Simulation summary

| crystal | symmetry | system | theory | remark | result |
|---|---|---|---|---|---|
| YGa3O6 | R3 | -1% biaxial strain in the (0001) plane | MACE-MPA-0 (machine-learned potential) | - | strain energy 2.535 meV atom⁻¹; average of the two in-plane principal stresses (tension taken as positive) -3.712 GPa |
| GaBP2 | P3m1 | +2% biaxial strain in the (0001) plane | PBEsol+D3 | - | strain energy 9.378 meV atom⁻¹; average of the two in-plane principal stresses (tension taken as positive) 4.681 GPa |
| GeSi3 | P3m1 | +1.6% biaxial strain in the (0001) plane, other dimensions held | PET-OMat-S (machine-learned potential) | - | strain energy 6.513 meV atom⁻¹; average of the two in-plane principal stresses (tension taken as positive) 3.029 GPa |
| CdZnS2 | P-4m2 | +2.4% biaxial strain in the (001) plane, other dimensions held | RPBE | - | strain energy 9.145 meV atom⁻¹; average of the two in-plane principal stresses (tension taken as positive) 2.526 GPa |
| KLaS2 | R-3m | +1.5% biaxial strain in the (0001) plane | DFT (LDA) | - | strain energy 3.661 meV atom⁻¹; average of the two in-plane principal stresses (tension taken as positive) 1.420 GPa |
| ZnGeN2 (zinc germanium nitride) | R-3m | -3.6% equibiaxial strain in (0001), other strain components zero | DFT-PBE | - | strain energy 44.21 meV atom⁻¹; average of the two in-plane principal stresses (tension taken as positive) -21.59 GPa |
| D022 titanium trialuminide | - | -0.8% [001] uniaxial strain | EAM (force field) | doubtful: it relaxed to a cell whose proportions differ from the given one's by over 8% | strain energy 0.268 meV atom⁻¹; stress along the uniaxial loading direction (positive for tension) -0.640 GPa |
| LaNi3 | R-3m | biaxially strained by +0.5% in the (0001) plane | CHGNet 0.3.0 (machine-learned potential) | - | strain energy 0.352 meV atom⁻¹; average of the two in-plane principal stresses (tension taken as positive) 0.703 GPa |